First-principles data

HSE06 gives the (010) surface of barium orthosilicate (P2₁/m) (slab thickness = 11.4 Å) a mean nearest-neighbour distance of 1.911 Å, a distance between the top and bottom atomic planes of the slab of 10.68 Å and a shortest interatomic distance d_min of 1.617 Å.
r²SCAN gives the calcium magnesium fluoride Ca₃MgF₈ (Immm) (in the unit cell of MgCd₃F₈) a mean nearest-neighbour distance of 2.080 Å and an average of the 6 shortest interatomic distances from the Ca site of 2.230 Å.
PBEsol predicts that Ru₄IrCo intermetallic (P3m1) (-2.4% [112̄0] uniaxial strain, lateral dimensions fixed) has a mean nearest-neighbour distance of 2.563 Å, a d_min(Co–first shell) of 2.506 Å and a longest center-to-vertex distance in the Co coordination polyhedron of 2.663 Å.
r²SCAN predicts that the (112̄0) surface of NiPtBi₂ intermetallic (P3̄m1) (slab thickness = 6.4 Å) has a mean nearest-neighbour distance of 2.667 Å, a distance between the top and bottom atomic planes of the slab of 4.324 Å and a shortest interatomic distance d_min of 2.607 Å.
PBEsol gives PbCdSTe (Cm) (in the unit cell of PbGeSTe) a mean nearest-neighbour distance of 2.889 Å and a Cd-site bond distance averaged over the first neighbor shell of 2.855 Å.
r²SCAN gives the (100) surface of Ta₃Pd intermetallic (Cmmm) (slab thickness = 5.2 Å) a mean nearest-neighbour distance of 2.678 Å, a distance between the top and bottom atomic planes of the slab of 3.618 Å and a shortest interatomic distance d_min of 2.649 Å.
r²SCAN+D3(BJ) predicts that C₆H₁₀Cl₄N₄Ni (P1̄) (in the unit cell of C₆H₁₀Cl₄N₄Pt) has a mean nearest-neighbour distance of 1.272 Å and an average of the 4 shortest interatomic distances from the Ni site of 2.191 Å.
rev-vdW-DF2 predicts that MnZr3O8 (R-3m) (on the lattice of MnRh3O8) has a mean nearest-neighbour distance of 1.962 Å and an average of the 6 shortest interatomic distances from the Zr site of 2.061 Å.
r²SCAN predicts that Ti₃Ni₃GeSi₂ (Imm2) (in the unit cell of Ti₃Pt₃GeSi₂) has a mean nearest-neighbour distance of 2.512 Å and an average of the 8 shortest interatomic distances from the Ni site of 2.554 Å.
r²SCAN predicts that Rb4SiO4 (P-1) (-3% uniaxial strain along [100], other dimensions held) has a mean nearest-neighbour distance of 2.126 Å, a d_min(Rb–first shell) of 2.645 Å and a longest center-to-vertex distance in the Rb coordination polyhedron of 3.033 Å.
HSE06 gives B20 iron monosilicide (+3% [110] uniaxial strain, lateral dimensions fixed) a mean nearest-neighbour distance of 2.258 Å, a d_min(Fe–first shell) of 2.242 Å and a longest center-to-vertex distance in the Fe coordination polyhedron of 2.748 Å.
r²SCAN predicts that Li₂AgAsS₄ (I4̄2m) (+4.5% biaxial strain parallel to (100), zero out-of-plane strain) has a mean nearest-neighbour distance of 2.333 Å, a d_min(As–first shell) of 2.201 Å and a longest center-to-vertex distance in the As coordination polyhedron of 2.201 Å.
PBEsol gives Y2Ag2Te (P-6m2) (on the lattice of Y2Cu2Te) a mean nearest-neighbour distance of 2.770 Å and an average of the 3 shortest interatomic distances from the Ag site of 2.356 Å.
r²SCAN+rVV10 predicts that GeAs₄S₇ (P3̄m1) (in the unit cell of GeSb₄S₇) has a mean nearest-neighbour distance of 2.618 Å and an average of the 6 shortest interatomic distances from the As site of 2.670 Å.
r²SCAN gives YTiRuAg intermetallic (P4mm) (in the unit cell of YScRuAg) a mean nearest-neighbour distance of 2.834 Å and an average of the 13 shortest interatomic distances from the Ti site of 2.995 Å.
r²SCAN predicts that the (100) surface of lanthanum iridium tin antimonide LaIr₂SnSb (P4/nmm) (slab thickness = 8.8 Å) has a mean nearest-neighbour distance of 2.728 Å, a distance between the top and bottom atomic planes of the slab of 7.236 Å and a shortest interatomic distance d_min of 2.573 Å.
r²SCAN gives RhIn (P63/mmc) (on the lattice of PdIn) a mean nearest-neighbour distance of 2.742 Å and an average of the 8 shortest interatomic distances from the Rh site of 2.760 Å.
r²SCAN gives niobium arsenide (I4₁md) (+2% biaxial strain parallel to (110), zero out-of-plane strain) a mean nearest-neighbour distance of 2.639 Å, a d_min(As–first shell) of 2.639 Å and a longest center-to-vertex distance in the As coordination polyhedron of 2.685 Å.
PBEsol gives Ti₂CuAl₃ intermetallic (P6₃/mmc) (+2.4% shear, axes [112̄0] and [0001]) a mean nearest-neighbour distance of 2.570 Å, a d_min(Ti–first shell) of 2.798 Å and a longest center-to-vertex distance in the Ti coordination polyhedron of 3.198 Å.